- Pb2TeO5 (space group C2/c, monoclinic): MACE-MPA-0 (machine-learned potential) cell volume V 500.9 Å³, number of formula units Z 4
- TiTa3C2 (space group C2/m, monoclinic): GGA-PBEsol volume of the conventional unit cell (Z = 4) 321.6 Å³
- SrPd2ZnGa (space group I4mm, tetragonal): r²SCAN volume of the conventional unit cell (10 atoms) 199.4 Å³
- InGa2BP4 (space group P1): GFN1-xTB (tight binding) (remark: doubtful: this method may have relaxed the cell to another structure than the given one) unit cell volume (16 atoms) 337.5 Å³
- TaTiP2 (space group Pc, monoclinic): GGA-PBEsol cell volume (Z = 2) 122.2 Å³
- Sc4GeS2 (space group Cmcm, orthorhombic): r²SCAN conventional cell volume 543.8 Å³, number of formula units Z 4
- Zr2BN (space group I41/amd): r²SCAN unit-cell volume (16 atoms) 212.3 Å³
- alpha-TiAu: rev-vdW-DF2 unit cell volume (Z = 2) 67.16 Å³